a-Sb₂₃Te₆₇Se₁₀ was studied in r²SCAN+rVV10 (remark: a learned potential made the glass; its conductivities tend to be high), where its 300 K min. thermal conductivity (Cahill-Pohl) equals 0.24 W/mK, its Cahill–Pohl κ_min(T → ∞) equals 0.24 W/mK, its compressional wave velocity equals 2.23 km s⁻¹ and its S-wave velocity equals 1.19 km s⁻¹.
amorphous 70.1HfO₂·16.2Sc₂O₃·13.6La₂O₃ was studied in r²SCAN+rVV10 (remark: a learned potential made the glass), where its 300 K min. thermal conductivity (Cahill-Pohl) equals 0.89 W/mK, its Cahill–Pohl κ_min(T → ∞) equals 0.99 W/mK, its compressional wave velocity equals 4.90 km s⁻¹ and its S-wave velocity equals 2.49 km s⁻¹.
amorphous 66.7HfO₂·24.7Al₂O₃·8.7Ta₂O₅ was studied in r²SCAN+rVV10 (remark: a learned potential made the glass), where its 300 K min. thermal conductivity (Cahill-Pohl) equals 1.0 W/mK, its Cahill–Pohl κ_min(T → ∞) equals 1.1 W/mK, its compressional wave velocity equals 5.14 km s⁻¹ and its S-wave velocity equals 2.68 km s⁻¹.
a-C₈₀H₂₀ (at.%, 2.796 g/cm3) was studied in r²SCAN+rVV10 (remark: a learned potential made the glass; the glass is under strong stress), where its 300 K min. thermal conductivity (Cahill-Pohl) equals 1.9 W/mK, its Cahill–Pohl κ_min(T → ∞) equals 5.6 W/mK, its compressional wave velocity equals 14.8 km s⁻¹ and its S-wave velocity equals 8.98 km s⁻¹.
a-Si₀.₆₇Zr₀.₁₇Al₀.₀₉Mg₀.₀₇O₁.₁₉₁N₀.₄₆₃ was studied in r²SCAN+rVV10 (remark: a learned potential made the glass), where its 300 K min. thermal conductivity (Cahill-Pohl) equals 1.2 W/mK, its Cahill–Pohl κ_min(T → ∞) equals 1.5 W/mK, its compressional wave velocity equals 6.70 km s⁻¹ and its S-wave velocity equals 3.86 km s⁻¹.
Within r²SCAN+rVV10, amorphous Ta60Nb40 oxide (remark: a learned potential made the glass) is found to have a 300 K min. thermal conductivity (Cahill-Pohl) of 0.74 W/mK, a Cahill–Pohl κ_min(T → ∞) of 0.80 W/mK, a compressional wave velocity of 3.99 km s⁻¹ and a S-wave velocity of 2.22 km s⁻¹.
a-Si₆₂C₃₈ (2.280 g/cm3) was studied in r²SCAN+rVV10 (remark: a learned potential made the glass), where its 300 K min. thermal conductivity (Cahill-Pohl) equals 1.3 W/mK, its Cahill–Pohl κ_min(T → ∞) equals 1.6 W/mK, its compressional wave velocity equals 8.19 km s⁻¹ and its S-wave velocity equals 5.24 km s⁻¹.
a-Hf₀.₇₁Al₀.₁₉Zr₀.₁O₁.₂₄₈N₀.₄₃₈ was studied in r²SCAN+rVV10 (remark: a learned potential made the glass), where its 300 K min. thermal conductivity (Cahill-Pohl) equals 0.96 W/mK, its Cahill–Pohl κ_min(T → ∞) equals 1.1 W/mK, its compressional wave velocity equals 5.18 km s⁻¹ and its S-wave velocity equals 2.60 km s⁻¹.
a-Si₀.₇Al₀.₃O₁.₁₀₅N₀.₄₉₇ was studied in r²SCAN+rVV10 (remark: a learned potential made the glass), where its 300 K min. thermal conductivity (Cahill-Pohl) equals 1.4 W/mK, its Cahill–Pohl κ_min(T → ∞) equals 1.8 W/mK, its compressional wave velocity equals 7.99 km s⁻¹ and its S-wave velocity equals 4.56 km s⁻¹.
Within r²SCAN+rVV10, amorphous Ti84Te16 oxide (remark: a learned potential made the glass) is found to have a 300 K min. thermal conductivity (Cahill-Pohl) of 1.1 W/mK, a Cahill–Pohl κ_min(T → ∞) of 1.2 W/mK, a compressional wave velocity of 5.62 km s⁻¹ and a S-wave velocity of 3.06 km s⁻¹.
amorphous In40Sn23Zn23W14 oxide was studied in r²SCAN+rVV10 (remark: a learned potential made the glass), where its 300 K min. thermal conductivity (Cahill-Pohl) equals 0.83 W/mK, its Cahill–Pohl κ_min(T → ∞) equals 0.91 W/mK, its compressional wave velocity equals 4.57 km s⁻¹ and its S-wave velocity equals 2.29 km s⁻¹.
amorphous 90.5Al₂O₃·9.5ZrO₂ was studied in r²SCAN+rVV10 (remark: a learned potential made the glass), where its 300 K min. thermal conductivity (Cahill-Pohl) equals 1.4 W/mK, its Cahill–Pohl κ_min(T → ∞) equals 1.9 W/mK, its compressional wave velocity equals 7.96 km s⁻¹ and its S-wave velocity equals 4.45 km s⁻¹.
a-Ga₁₂Ge₂₅Se₆₃ was studied in r²SCAN+rVV10 (remark: a learned potential made the glass; its conductivities tend to be high), where its 300 K min. thermal conductivity (Cahill-Pohl) equals 0.32 W/mK, its Cahill–Pohl κ_min(T → ∞) equals 0.32 W/mK, its compressional wave velocity equals 2.57 km s⁻¹ and its S-wave velocity equals 1.42 km s⁻¹.
a-B₇₈C₁₃H₉ (2.095 g/cm3) was studied in r²SCAN+rVV10 (remark: a learned potential made the glass), where its 300 K min. thermal conductivity (Cahill-Pohl) equals 1.9 W/mK, its Cahill–Pohl κ_min(T → ∞) equals 3.6 W/mK, its compressional wave velocity equals 11.6 km s⁻¹ and its S-wave velocity equals 7.21 km s⁻¹.
Within r²SCAN+rVV10, a-Si₂₁Se₇₉ (remark: a learned potential made the glass; its conductivities tend to be high) is found to have a 300 K min. thermal conductivity (Cahill-Pohl) of 0.23 W/mK, a Cahill–Pohl κ_min(T → ∞) of 0.23 W/mK, a compressional wave velocity of 2.01 km s⁻¹ and a S-wave velocity of 1.05 km s⁻¹.
Within r²SCAN+rVV10, amorphous 32.6Ga₂O₃·39.4SnO₂·18.9In₂O₃·9.1WO₃ (remark: a learned potential made the glass) is found to have a 300 K min. thermal conductivity (Cahill-Pohl) of 0.93 W/mK, a Cahill–Pohl κ_min(T → ∞) of 1.0 W/mK, a compressional wave velocity of 5.04 km s⁻¹ and a S-wave velocity of 2.59 km s⁻¹.
Within r²SCAN+rVV10, amorphous Ge30Si30Se40 (remark: a learned potential made the glass; its conductivities tend to be high) is found to have a 300 K min. thermal conductivity (Cahill-Pohl) of 0.46 W/mK, a Cahill–Pohl κ_min(T → ∞) of 0.48 W/mK, a compressional wave velocity of 3.49 km s⁻¹ and a S-wave velocity of 2.00 km s⁻¹.
Within r²SCAN+rVV10, amorphous Hf62Al27La11 oxide (remark: a learned potential made the glass) is found to have a 300 K min. thermal conductivity (Cahill-Pohl) of 0.95 W/mK, a Cahill–Pohl κ_min(T → ∞) of 1.1 W/mK, a compressional wave velocity of 5.00 km s⁻¹ and a S-wave velocity of 2.66 km s⁻¹.
Within r²SCAN+rVV10, a-Si₁₀Te₉₀ (remark: a learned potential made the glass; its conductivities tend to be high) is found to have a 300 K min. thermal conductivity (Cahill-Pohl) of 0.22 W/mK, a Cahill–Pohl κ_min(T → ∞) of 0.22 W/mK, a compressional wave velocity of 2.11 km s⁻¹ and a S-wave velocity of 1.14 km s⁻¹.
Within r²SCAN+rVV10, a-Si₃₁C₃₅H₃₄ (1.958 g/cm3) (remark: a learned potential made the glass) is found to have a 300 K min. thermal conductivity (Cahill-Pohl) of 1.5 W/mK, a Cahill–Pohl κ_min(T → ∞) of 2.0 W/mK, a compressional wave velocity of 8.00 km s⁻¹ and a S-wave velocity of 5.04 km s⁻¹.
amorphous 87SiO₂·13GeO₂ was studied in r²SCAN+rVV10 (remark: a learned potential made the glass; the cells have voids), where its 300 K min. thermal conductivity (Cahill-Pohl) equals 0.96 W/mK, its Cahill–Pohl κ_min(T → ∞) equals 1.1 W/mK, its compressional wave velocity equals 5.31 km s⁻¹ and its S-wave velocity equals 3.26 km s⁻¹.
Within r²SCAN+rVV10, amorphous 83HfO₂·17Ta₂O₅ (remark: a learned potential made the glass) is found to have a 300 K min. thermal conductivity (Cahill-Pohl) of 0.90 W/mK, a Cahill–Pohl κ_min(T → ∞) of 0.99 W/mK, a compressional wave velocity of 4.65 km s⁻¹ and a S-wave velocity of 2.45 km s⁻¹.
Within r²SCAN+rVV10, amorphous 48.1Ga₂O₃·51.9ZnO (remark: a learned potential made the glass) is found to have a 300 K min. thermal conductivity (Cahill-Pohl) of 0.99 W/mK, a Cahill–Pohl κ_min(T → ∞) of 1.1 W/mK, a compressional wave velocity of 5.37 km s⁻¹ and a S-wave velocity of 2.68 km s⁻¹.
Within r²SCAN+rVV10, amorphous 67SiO₂·26.6ZnO·6.4Al₂O₃ (remark: a learned potential made the glass) is found to have a 300 K min. thermal conductivity (Cahill-Pohl) of 0.97 W/mK, a Cahill–Pohl κ_min(T → ∞) of 1.1 W/mK, a compressional wave velocity of 5.25 km s⁻¹ and a S-wave velocity of 3.06 km s⁻¹.
amorphous 20.5La₂O₃·39.7ZrO₂·16.4Al₂O₃·23.3HfO₂ was studied in r²SCAN+rVV10 (remark: a learned potential made the glass), where its 300 K min. thermal conductivity (Cahill-Pohl) equals 0.96 W/mK, its Cahill–Pohl κ_min(T → ∞) equals 1.1 W/mK, its compressional wave velocity equals 5.34 km s⁻¹ and its S-wave velocity equals 2.83 km s⁻¹.
Within r²SCAN+rVV10, amorphous Ta50Ti32Bi18 oxide (remark: a learned potential made the glass) is found to have a 300 K min. thermal conductivity (Cahill-Pohl) of 0.79 W/mK, a Cahill–Pohl κ_min(T → ∞) of 0.86 W/mK, a compressional wave velocity of 4.21 km s⁻¹ and a S-wave velocity of 2.24 km s⁻¹.
Within r²SCAN+rVV10, amorphous Sb36Te34Se30 (remark: a learned potential made the glass; its conductivities tend to be high) is found to have a 300 K min. thermal conductivity (Cahill-Pohl) of 0.24 W/mK, a Cahill–Pohl κ_min(T → ∞) of 0.25 W/mK, a compressional wave velocity of 2.24 km s⁻¹ and a S-wave velocity of 1.15 km s⁻¹.
Within r²SCAN+rVV10, amorphous 51SiO₂·25GeO₂·24SrO (remark: a learned potential made the glass) is found to have a 300 K min. thermal conductivity (Cahill-Pohl) of 0.87 W/mK, a Cahill–Pohl κ_min(T → ∞) of 0.96 W/mK, a compressional wave velocity of 4.87 km s⁻¹ and a S-wave velocity of 2.76 km s⁻¹.
amorphous Sn63Zn20Al17 oxide was studied in r²SCAN+rVV10 (remark: a learned potential made the glass), where its 300 K min. thermal conductivity (Cahill-Pohl) equals 1.0 W/mK, its Cahill–Pohl κ_min(T → ∞) equals 1.2 W/mK, its compressional wave velocity equals 5.48 km s⁻¹ and its S-wave velocity equals 2.87 km s⁻¹.
Within r²SCAN+rVV10, amorphous 70.1SiO₂·19.5Li₂O·10.4Al₂O₃ (remark: a learned potential made the glass) is found to have a 300 K min. thermal conductivity (Cahill-Pohl) of 1.1 W/mK, a Cahill–Pohl κ_min(T → ∞) of 1.3 W/mK, a compressional wave velocity of 5.86 km s⁻¹ and a S-wave velocity of 3.53 km s⁻¹.
amorphous 40.2Nb₂O₅·42.5TiO₂·17.3La₂O₃ was studied in r²SCAN+rVV10 (remark: a learned potential made the glass), where its 300 K min. thermal conductivity (Cahill-Pohl) equals 0.90 W/mK, its Cahill–Pohl κ_min(T → ∞) equals 1.0 W/mK, its compressional wave velocity equals 5.02 km s⁻¹ and its S-wave velocity equals 2.61 km s⁻¹.
a-Si₁₀C₇₅H₁₅ (2.399 g/cm3) was studied in r²SCAN+rVV10 (remark: a learned potential made the glass), where its 300 K min. thermal conductivity (Cahill-Pohl) equals 1.8 W/mK, its Cahill–Pohl κ_min(T → ∞) equals 3.3 W/mK, its compressional wave velocity equals 11.1 km s⁻¹ and its S-wave velocity equals 6.47 km s⁻¹.